| crystal | symmetry | method | result |
|---|---|---|---|
| TiGeSi | C2/c, #15 | DFT-LDA | unit cell volume 172.0 Å³; number of formula units Z 4 |
| MgNi2O3 | Immm | r²SCAN+U | unit cell volume 110.2 Å³; number of atoms in the cell 12 |
| Mo$_{3}$SnS$_{2}$Se$_{6}$ | P3m1, #156 | r²SCAN+D3(BJ) | unit cell volume (12 atoms) 251.7 Å³ |
| InGa3As4 | P-43m | DFT (r2SCAN) | cell volume 193.1 Å³; number of atoms in the cell 8 |
| Au$_{2}$Hf | I4/mmm, #139 | optB86b-vdW | volume of the unit cell (Z = 2) 109.6 Å³ |
| Ti$_{2}$YKO$_{6}$ | P4/mmm, #123 | MACE-MPA-0 (machine-learned potential) | unit cell volume 118.4 Å³; number of atoms in the cell 10 |
| chalcopyrite CuBS$_{2}$ | - | DFT (r2SCAN) | volume of the conventional unit cell 224.8 Å³; number of formula units Z 4 |
| zinc-blende beryllium sulfide | F$\bar{4}$3m, #216 | DFT (PBEsol) | cell volume V 113.4 Å³; number of atoms in the cell 8 |
| Al$_{3}$In$_{2}$P$_{4}$As | Imm2, #44 | PET-OMat-S+D3(BJ) (machine-learned potential) | unit cell volume 452.4 Å³; number of formula units Z 2; volume per atom 22.62 Å³ |
| CdCeCsSe$_{3}$ | Cmcm, #63 | revPBE | volume of the conventional unit cell (24 atoms) 883.0 Å³; volume per atom 36.79 Å³ |
| calcium chloride | Pca2$_{1}$, #29 | DFT (r2SCAN) | volume of the conventional unit cell 302.9 Å³; number of formula units Z 4 |
| Ta3Re2B2 | Cmmm | DFT (r2SCAN) | volume of the unit cell (14 atoms) 183.8 Å³; volume per atom 13.13 Å³ |
| potassium diiodoaurate | P6$_{3}$/mmc, #194 | hybrid DFT (HSE06) | cell volume V 454.0 Å³; number of atoms in the cell 8 |
| Pt$_{2}$CaSrGe$_{2}$Si$_{4}$ | Amm2, #38 | TPSS | volume of the unit cell 378.8 Å³; number of formula units Z 2 |
| In2CdTe2 | P21/m | DFT (PBEsol) | unit cell volume (Z = 2) 299.0 Å³ |
| MoW$_{4}$Ta$_{3}$ | P4/mmm, #123 | DFT (r2SCAN) | unit cell volume 132.2 Å³; number of formula units Z 1 |
| CuPt | Pmmn, #59 | DFT (PBEsol) | cell volume 53.49 Å³; number of atoms in the cell 4; volume per atom 13.37 Å³ |
| Na$_{2}$RaSiS$_{4}$ | I$\bar{4}$2m, #121 | DFT (PBEsol) | unit-cell volume 395.8 Å³; number of atoms in the cell 16 |
| ZnSiBi$_{2}$ | P3m1, #156 | PET-MAD-S 1.6 (machine-learned potential) | unit cell volume (Z = 1) 124.4 Å³ |
| Sr4CaGe3 | I4/mcm | DFT (r2SCAN) | cell volume (32 atoms) 1020 Å³ |
| SbBN$_{2}$ | P$\bar{6}$m2, #187 | DFT-LDA | cell volume V 48.31 Å³; number of atoms in the cell 4; volume per atom 12.08 Å³ |
| CaPd2As2 | I4/mmm | DFT-LDA | cell volume V (10 atoms) 180.7 Å³; volume per atom 18.07 Å³ |
| Ga4TeSeS2 | P3m1 | r²SCAN+D3(BJ)-ATM | unit-cell volume 196.4 Å³; number of formula units Z 1 |
| HgNaSbSe$_{4}$ | I$\bar{4}$, #82 | HSE12s | volume of the unit cell (14 atoms) 472.0 Å³; volume per atom 33.71 Å³ |